{"formula": "manganese(II) metavanadate", "sg": "I4/mmm", "xc": "r²SCAN+U", "magnetic moment [μB/formula unit]": 0.00}
{"formula": "Ca1 Cr2 O6 Si1", "sg": "C2", "xc": "DFT (r2SCAN)", "remark": "another spin order may be lower", "magnetic moment [μB/formula unit]": 6.0}
{"formula": "Cr2 Fe1", "sg": "Fmmm", "xc": "DFT (r2SCAN)", "remark": "other calculations of this phase find no net moment", "magnetic moment [μB/formula unit]": 2.13}
{"formula": "Ag2 B1 Ga1 Se4", "sg": "I-4", "xc": "r²SCAN+rVV10", "magnetic moment [μB/formula unit]": 0.00}
{"formula": "antimonyl bromide", "sg": "Pmn21", "xc": "r²SCAN+D4", "magnetic moment [μB/formula unit]": 0.00}
{"formula": "Br6 Mn1 Na2 Sn1", "sg": "R3", "xc": "DFT (r2SCAN)", "remark": "another spin order may be lower", "magnetic moment [μB/formula unit]": 5.0}
{"formula": "O4 Th1 Zr1", "sg": "C2/c", "xc": "hybrid DFT (HSE06)", "magnetic moment [μB/formula unit]": 0.00}
{"formula": "Mo1 Pd7", "sg": "P4/mmm", "xc": "DFT (r2SCAN)", "remark": "the magnetic order is undecided", "magnetic moment [μB/formula unit]": 0.00}
{"formula": "ThCo3", "sg": "R-3m", "xc": "DFT (r2SCAN)", "remark": "other calculations of this phase find no net moment", "magnetic moment [μB/formula unit]": 2.80}
{"formula": "Sc2C", "sg": "P-3m1", "xc": "r²SCAN+D4", "magnetic moment [μB/formula unit]": 0.00}
{"formula": "Al1 Cu1 Mn2", "sg": "Pmmm", "xc": "r²SCAN+rVV10", "remark": "another spin order may be lower", "magnetic moment [μB/formula unit]": 6.46}
{"formula": "Hf2VS4Te2", "sg": "Cm", "xc": "DFT (LDA)", "remark": "another spin order may be lower", "magnetic moment [μB/formula unit]": 1.21}
{"formula": "Ni5PdAl2", "sg": "P4/mmm", "xc": "DFT (r2SCAN)", "magnetic moment [μB/formula unit]": 1.69}
{"formula": "As1 N1 Sr2 Zn1", "sg": "P21/m", "xc": "DFT (r2SCAN)", "magnetic moment [μB/formula unit]": 0.00}
{"formula": "Co5 Ru4", "sg": "I4/mmm", "xc": "DFT (LDA)", "remark": "another spin order may be lower", "magnetic moment [μB/formula unit]": 1.33}
{"formula": "Sr2CuO2Br2", "sg": "I4/mmm", "xc": "r²SCAN+U+rVV10", "remark": "in its own antiferromagnetic order", "magnetic moment [μB/formula unit]": 0.00}
{"formula": "Nb3 O10 Ra2 Rb1", "sg": "Cm", "xc": "hybrid DFT (HSE06)", "magnetic moment [μB/formula unit]": 0.00}
{"formula": "C2 In2 Mo2 Ti1", "sg": "P63/mmc", "xc": "DFT (r2SCAN)", "magnetic moment [μB/formula unit]": 0.00}
{"formula": "Ba1 Ca1 Co1 O6 W1", "sg": "F-43m", "xc": "SCAN", "remark": "another spin order may be lower", "magnetic moment [μB/formula unit]": 3.0}
{"formula": "Fe2 Li4 O5", "sg": "C2/c", "xc": "DFT (r2SCAN)", "magnetic moment [μB/formula unit]": 0.00}
{"formula": "Au2 Mn1 Sn1", "sg": "Fm-3m", "xc": "DFT (r2SCAN)", "magnetic moment [μB/formula unit]": 4.36}
{"formula": "RbNb3O8", "sg": "P21/m", "xc": "hybrid DFT (HSE06)", "magnetic moment [μB/formula unit]": 0.00}
{"formula": "F6 Na1 Sc1 Tl2", "sg": "Fm-3m", "xc": "DFT (r2SCAN)", "magnetic moment [μB/formula unit]": 0.00}
{"formula": "Lu1 Si1 Zn1", "sg": "P-6m2", "xc": "r²SCAN+rVV10", "magnetic moment [μB/formula unit]": 0.00}